compound; space group; case; theory; remark; result
Na2SnCl4; Cmmm; -; GGA-PBEsol; -; bulk modulus 15 GPa
hexagonal RbMgF3; P63/mmc; Sc on Mg's site, site 2a at 0 0 0; r²SCAN with HSE06 band edges; further charges may be stable; emission bandwidth at room temperature for hole capture by a center of charge 0 0.79 eV
V15Rh; Pm-3m, cubic; -; r²SCAN; -; "intraband plasma frequency 6.01 eV; root-mean-square Fermi velocity 3.69 ×10⁵ m/s; figure of merit ρ0λ 5.41 ×10⁻¹⁶ Ω m²; degree of transport spin polarisation -1 %"
TaNTe; R-3m, rhombohedral; -; r²SCAN+rVV10; -; bulk modulus 64 GPa
MnIn5Br8; R3m; -; HSE; -; calculated minimum direct energy gap 1.27 eV
Cs3SrCd2Cl9; P-3m1, trigonal; -; HSE; -; "calculated minimum direct energy gap 4.63 eV; calculated band gap in the presence of spin-orbit coupling 4.60 eV"
zinc blende cadmium sulfide; F-43m, cubic; As at the S position (As(S)), substituted fraction x = 1/16; GGA-PBEsol; -; substitutional energy 2.37 eV
Rb2AgYbCl6; Fm-3m; -; r²SCAN+rVV10; -; "convex hull distance ΔE_hull 0.0 meV per atom; atomization energy per atom 3.57 eV atom⁻¹; ρ_calc 3.86 g/cm3; formation energy per atom including spin-orbit coupling -2.080 eV atom⁻¹"
BeZnSi2As4; I-4, tetragonal; evaluated at temperature T = 300 K; r²SCAN; -; "median mean free path of heat carriers 420 nm; median vg (heat carriers) 3.0 km s⁻¹; median phonon lifetime (heat-carrying modes) 140 ps"
Sr6Co3ScO12; P1, triclinic; -; r²SCAN+U; -; "44 component of the elastic stiffness tensor in Voigt notation 83.0 GPa; 55 component of the elastic stiffness tensor in Voigt notation 81.4 GPa; 66 component of the elastic stiffness tensor in Voigt notation 78.7 GPa; 14 component of the elastic stiffness tensor in Voigt notation 12.9 GPa; 15 component of the elastic stiffness tensor in Voigt notation -2.1 GPa; 16 component of the elastic stiffness tensor in Voigt notation -2.2 GPa"
film of V3B4 (112) on RbYS2 (0001); -; -; r²SCAN+rVV10 with HSE06 band edges; this method failed a lab check: a barrier's change between two metals on one substrate; "n-type Schottky barrier 2.92 eV; p-type Schottky barrier 0.301 eV"
Li4CrSnO6; C2, monoclinic; -; r²SCAN with spin–orbit coupling; -; μ₀M_spin 0.21 T
trigonal lanthanum oxide (0001) on titanium nitride (100); -; -; r²SCAN+rVV10; "an idealized interface; this method failed its lab check"; "inverse interfacial capacitance density including ionic relaxation -0.1 m²/F; ΔEOT in the static (relaxed-ion) limit 0.0 Å"
Tm3Ru2Ge3; Cmcm, orthorhombic; -; r²SCAN; -; "unscreened intraband plasma energy 2.27 eV; lowest principal unscreened plasma frequency 1.81 eV; ħω of the lowest plasmon 17.27 eV; fraction of incident sunlight absorbed by an opaque specimen 51 %; visible light transmission (VLT) through a 10 nm film 31 %; spectral extent of optical hyperbolicity 0.00 eV"
Al8C3N4; R-3m, rhombohedral; evaluated at temperature T = 300 K; r²SCAN; -; "median mean free path of heat carriers 65 nm; median vg (heat carriers) 5.2 km s⁻¹; median phonon lifetime (heat-carrying modes) 12 ps"
Fe3Ni2Ir4; C2/m; -; r²SCAN; -; ρλ along the worst axis 28.2 ×10⁻¹⁶ Ω m²
CoAl6Ge2; P-62m, hexagonal; -; r²SCAN; -; net spin moment 0.00 μB/atom
LaYAs; I4/mmm, tetragonal; -; r²SCAN+rVV10; -; "μ_La 0.09 Bohr magnetons; μ_Y 0.12 Bohr magnetons"
SiP2; Pnma; -; r²SCAN+rVV10; -; calculated monolayer band gap 1.74 eV
GeSbF5; P1; -; r²SCAN+rVV10 and r²SCAN; signs depend on the cell's orientation; "piezoelectric coefficient e21 -0.43 C m⁻²; piezoelectric coefficient e22 -0.33 C m⁻²; piezoelectric coefficient e23 -0.12 C m⁻²; piezoelectric coefficient e24 -0.57 C m⁻²; piezoelectric coefficient e25 0.00 C m⁻²; piezoelectric coefficient e26 0.31 C m⁻²"
zinc-blende SiGe; F-43m; P on Ge's site next to P on Ge's site, an ordered alloy; r²SCAN; P_Ge–P_Ge can rearrange into a lower defect; complex binding energy (P(Ge)^+ + P(Ge)^+ → (P(Ge)-P(Ge))^2+, energy released on pairing) -0.32 eV
ThAgPO; P4/nmm, tetragonal; -; r²SCAN; -; "11 component of the elastic stiffness tensor in Voigt notation 250 GPa; 12 component of the elastic stiffness tensor in Voigt notation 88.1 GPa; 13 component of the elastic stiffness tensor in Voigt notation 85.1 GPa; 33 component of the elastic stiffness tensor in Voigt notation 156 GPa; 44 component of the elastic stiffness tensor in Voigt notation 62.6 GPa; 66 component of the elastic stiffness tensor in Voigt notation 78.7 GPa"
Na3EuI6; C2, monoclinic; recoil-free γ-ray resonance absorption by europium-151; r²SCAN+rVV10; -; Eu isomer shift relative to EuF3 -4.1 mm/s
(010)-oriented Cs2CaClI3 surface; Immm, orthorhombic; 6.0 Å slab; HSE; -; "average nearest-neighbour interatomic distance 3.142 Å; z_max − z_min of the slab's atomic positions 4.261 Å; separation of the closest pair of atoms 2.706 Å"
BaAl2O(BO3)2; R32, rhombohedral; -; r²SCAN shifted to the HSE06 gap; -; "RI at 589 nm (polarization ⊥ c) 1.57; refractive index nc at 589 nm 1.52"
TiTa2Fe3; P4/mmm, tetragonal; -; r²SCAN; -; volume 14.0 Å³/atom
W4S4Te3Se; Cm, monoclinic; -0.8% axial strain in the [010] direction; optB88-vdW; doubtful: the gap is so narrow that the bands may be crossed or inverted; calculated VBM–CBM gap 0.09 eV
Cu2In3; P-3m1, trigonal; -; r²SCAN; -; minimum optical phonon frequency ω_min at the Γ point (imaginary modes negative) 66.07 cm^-1
cubic calcium fluoride; -; Y at the Ca position (Y(Ca)); HSE; -; spin magnetic moment in the +1 charge state 0 Bohr magnetons
sodium metathioborate; R-3c, rhombohedral; Cl at the S position (Cl(S)), 18e site (0.24, 0, 0.25); r²SCAN with HSE06 band edges; further charges may be stable; emission bandwidth at room temperature for hole capture by a center of charge 0 0.57 eV
Mn2Fe3Al4; P-3m1; -; GGA-PBEsol; -; "direction-averaged CLTE (PBEsol, full QHA, T = 300 K) 21.7 ×10⁻⁶ K⁻¹; PBEsol share of the thermal expansion from γ > 0 modes offset by γ < 0 modes at room temperature 0.00 %"
LiNiSbO4; Imma, orthorhombic; -; r²SCAN+U; -; volume 11.2 Å³/atom